| Crystal | Space group | Method | Remark | Result |
|---|---|---|---|---|
| Pr4O8PCl | Pmn21 | r²SCAN | signs depend on the cell's orientation | second-harmonic coefficient (d31) 1.13 pm/V; second-harmonic coefficient (d33) -0.92 pm/V; second-harmonic coefficient (d32) -0.09 pm/V |
| ordered CdSe0.2S0.8 | R3m | r²SCAN | signs depend on the cell's orientation | second-harmonic coefficient (d33) 21.4 pm/V; second-harmonic coefficient (d22) -14.4 pm/V; second-harmonic coefficient (d31) -8.95 pm/V |
| WCa2BaN4 | Pmn21 | r²SCAN | signs depend on the cell's orientation | second-harmonic coefficient (d33) -9.10 pm/V; second-harmonic coefficient (d31) 7.78 pm/V; second-harmonic coefficient (d32) 6.61 pm/V |
| ordered Hf0.5Zr0.5O2 | P21 | r²SCAN | signs depend on the cell's orientation | second-harmonic coefficient (d22) -8.30 pm/V; second-harmonic coefficient (d23) 5.03 pm/V; second-harmonic coefficient (d16) 2.91 pm/V; second-harmonic coefficient (d14) 0.34 pm/V |
| AlGaMgTe2Se2 | P1 | r²SCAN | signs depend on the cell's orientation | second-harmonic coefficient (d14) 33.7 pm/V; second-harmonic coefficient (d23) 12.9 pm/V; second-harmonic coefficient (d22) 11.3 pm/V; second-harmonic coefficient (d32) -8.19 pm/V; second-harmonic coefficient (d12) -4.56 pm/V; second-harmonic coefficient (d33) -4.39 pm/V |
| Ba4CaCu2O9C | Amm2 | r²SCAN | signs depend on the cell's orientation | second-harmonic coefficient (d31) -5.42 pm/V; second-harmonic coefficient (d33) -3.09 pm/V; second-harmonic coefficient (d32) 0.74 pm/V |
| Bi4V2O11 | Cm | r²SCAN | signs depend on the cell's orientation | second-harmonic coefficient (d33) -9.45 pm/V; second-harmonic coefficient (d11) 7.32 pm/V; second-harmonic coefficient (d32) -6.08 pm/V; second-harmonic coefficient (d12) 5.25 pm/V; second-harmonic coefficient (d31) 3.10 pm/V; second-harmonic coefficient (d13) -2.15 pm/V |
| ordered Ba0.5Sr0.5Si2O2N2 | P1 | r²SCAN | signs depend on the cell's orientation | second-harmonic coefficient (d22) 0.54 pm/V; second-harmonic coefficient (d31) -0.51 pm/V; second-harmonic coefficient (d23) -0.47 pm/V; second-harmonic coefficient (d16) 0.46 pm/V; second-harmonic coefficient (d33) -0.38 pm/V; second-harmonic coefficient (d13) 0.33 pm/V |
| RhPSe | P213 | r²SCAN | signs depend on the cell's orientation | second-harmonic coefficient (d14) -19.7 pm/V |
| AlIn2F9 | P321 | r²SCAN | signs depend on the cell's orientation | second-harmonic coefficient (d11) -0.08 pm/V |
| Nb9O25P | I-4 | r²SCAN | signs depend on the cell's orientation | second-harmonic coefficient (d31) -0.65 pm/V; second-harmonic coefficient (d14) 0.59 pm/V |
| ScGe2TaO8 | I-4m2 | r²SCAN | signs depend on the cell's orientation | second-harmonic coefficient (d31) 1.62 pm/V |
| zinc blende BAs | - | r²SCAN | signs depend on the cell's orientation | second-harmonic coefficient (d14) -12.9 pm/V |
| C3H4KN7O | P21 | r²SCAN | signs depend on the cell's orientation | second-harmonic coefficient (d22) -0.82 pm/V; second-harmonic coefficient (d23) 0.36 pm/V; second-harmonic coefficient (d16) 0.09 pm/V; second-harmonic coefficient (d14) 0.00 pm/V |
| FeSi4P4 | P1 | r²SCAN | signs depend on the cell's orientation | second-harmonic coefficient (d22) -33.6 pm/V; second-harmonic coefficient (d11) -26.0 pm/V; second-harmonic coefficient (d33) -16.1 pm/V; second-harmonic coefficient (d16) -11.3 pm/V; second-harmonic coefficient (d32) -11.2 pm/V; second-harmonic coefficient (d14) -7.79 pm/V |
| ordered W0.75Mo0.25Se0.5S1.5 | P3m1 | r²SCAN | signs depend on the cell's orientation | second-harmonic coefficient (d33) -2.06 pm/V; second-harmonic coefficient (d31) -1.97 pm/V; second-harmonic coefficient (d22) -0.99 pm/V |
| Au2BaGeSe3S | P1 | r²SCAN | signs depend on the cell's orientation | second-harmonic coefficient (d12) -27.6 pm/V; second-harmonic coefficient (d13) 22.3 pm/V; second-harmonic coefficient (d16) -13.6 pm/V; second-harmonic coefficient (d32) 8.88 pm/V; second-harmonic coefficient (d11) -6.59 pm/V; second-harmonic coefficient (d23) -5.89 pm/V |